Li3BAs2Se8 (space group P-4) | DFT-r2SCAN | ion-clamped dielectric constant (r²SCAN) 7.45
monoclinic Zn3Fe3O8 (space group C2/m) | r2SCAN+U (remark: the magnetic order is undecided) | net spin moment 0.00 μB/atom